monoclinic Cs₃Sr₂US₆ (C2/m) by r2SCAN+rVV10 => mean Bader charge (Cs) 0.79 e, mean Bader charge (Sr) 1.53 e, mean Bader charge (U) 2.21 e, mean Bader charge (S) -1.27 e
orthorhombic Ni₅Al₃ (Cmmm) by DFT (r2SCAN) => mean Bader charge (Ni) -1.17 e, mean Bader charge (Al) 1.96 e
tetragonal HfTiNi₄Al₂ (P4/mmm) by DFT (r2SCAN) => mean Bader charge (Hf) 1.54 e, mean Bader charge (Ti) 1.41 e, mean Bader charge (Ni) -1.44 e, mean Bader charge (Al) 1.40 e
triclinic C₂H₈CdN₄O₈Re₂S₂ (P1̄) by r2SCAN+rVV10 => mean Bader charge (Cd) 1.22 e, mean Bader charge (Re) 2.93 e, mean Bader charge (C) 1.10 e, mean Bader charge (O) -0.95 e, mean Bader charge (N) -1.29 e, mean Bader charge (H) 0.49 e
Zr2Cu (I4/mmm) by DFT (r2SCAN) => mean Bader charge (Cu) -1.25 e
Sr2LaIr (P3m1) by DFT (r2SCAN) => mean Bader charge (Sr) 0.60 e, mean Bader charge (La) 0.85 e, mean Bader charge (Ir) -2.05 e
hexagonal YRh₆Ge₃Si (P6̄m2) by DFT (r2SCAN) => mean Bader charge (Y) 1.80 e, mean Bader charge (Rh) -0.54 e, mean Bader charge (Ge) 0.18 e, mean Bader charge (Si) 0.91 e
orthorhombic Na₃Gd(CO₃)₃ (Ama2) by DFT (r2SCAN) => mean Bader charge (Na) 0.90 e, mean Bader charge (Gd) 2.25 e, mean Bader charge (C) 2.36 e, mean Bader charge (O) -1.34 e
triclinic ZnGaAlTe₃Se (P1) by r2SCAN+rVV10 => mean Bader charge (Zn) 0.64 e, mean Bader charge (Ga) 0.79 e, mean Bader charge (Al) 2.05 e, mean Bader charge (Te) -0.81 e, mean Bader charge (Se) -1.04 e
triclinic U₃O₈(OH)₂ (P1̄) by DFT (r2SCAN) => mean Bader charge (U) 3.06 e, mean Bader charge (O) -1.05 e, mean Bader charge (H) 0.63 e
monoclinic LaCuGa₁₁ (C2/m) by DFT (r2SCAN) => mean Bader charge (La) 1.47 e, mean Bader charge (Cu) -0.23 e, mean Bader charge (Ga) -0.11 e
orthorhombic Sr₃PtP₄ (Immm) by DFT (r2SCAN) => mean Bader charge (Sr) 1.42 e, mean Bader charge (Pt) -0.53 e, mean Bader charge (P) -0.93 e
triclinic TaPCl₁₀ (P1̄) by r2SCAN+rVV10 => mean Bader charge (Ta) 2.62 e, mean Bader charge (P) 3.00 e, mean Bader charge (Cl) -0.56 e
tetragonal CaScGa (P4/nmm) by DFT (r2SCAN) => mean Bader charge (Ca) 1.31 e, mean Bader charge (Sc) 1.37 e, mean Bader charge (Ga) -2.68 e
trigonal Na₂PtC₂ (P3̄m1) by DFT (r2SCAN) => mean Bader charge (Na) 0.85 e, mean Bader charge (Pt) -0.40 e, mean Bader charge (C) -0.64 e
H3B3O6 (Pnma) by r2SCAN+rVV10 => mean Bader charge (H) 0.66 e, mean Bader charge (B) 2.43 e, mean Bader charge (O) -1.55 e
SrRhCu2 (Pmmn) by DFT (r2SCAN) => mean Bader charge (Sr) 1.38 e, mean Bader charge (Rh) -0.88 e, mean Bader charge (Cu) -0.25 e
rhombohedral TlAsF₆ (R3̄) by DFT (r2SCAN) => mean Bader charge (Tl) 0.96 e, mean Bader charge (As) 3.26 e, mean Bader charge (F) -0.70 e
orthorhombic C₄H₉NO₃ (P2₁2₁2₁) by r2SCAN+rVV10 => mean Bader charge (C) 0.64 e, mean Bader charge (H) 0.27 e, mean Bader charge (O) -1.25 e, mean Bader charge (N) -1.19 e
KCaBO3 (P63/mmc) by DFT (r2SCAN) => mean Bader charge (K) 0.83 e, mean Bader charge (Ca) 1.61 e, mean Bader charge (B) 2.39 e, mean Bader charge (O) -1.61 e
K2Cu2GeS4 (P2/c) by DFT (r2SCAN) => mean Bader charge (K) 0.83 e, mean Bader charge (Cu) 0.48 e, mean Bader charge (Ge) 1.39 e, mean Bader charge (S) -1.00 e
Be2Br3Cl (Cm) by r2SCAN+rVV10 => mean Bader charge (Be) 1.70 e, mean Bader charge (Br) -0.84 e, mean Bader charge (Cl) -0.89 e
BiNiRhO6 (P42nm) by r2SCAN+U => mean Bader charge (Bi) 2.56 e, mean Bader charge (Ni) 1.44 e, mean Bader charge (Rh) 1.88 e, mean Bader charge (O) -0.98 e
tetragonal Fr₄PuO₅ (I4) by r2SCAN+U => mean Bader charge (Fr) 0.84 e, mean Bader charge (Pu) 2.52 e, mean Bader charge (O) -1.18 e